We ran DFT-r2SCAN on Ga9Pd2Y3 (space group Immm) and found that its heat of formation is -0.71 eV atom⁻¹.